DFT results

Ge3O4 in Pbam / r2SCAN / highest polar longitudinal frequency 691 cm-1
graftonite-type manganese(II) phosphate / r2SCAN+U and HSE06 / highest polar longitudinal frequency 1141 cm-1
Ag2 B1 Ga1 Se4 in #82 / r2SCAN / highest polar longitudinal frequency 550 cm-1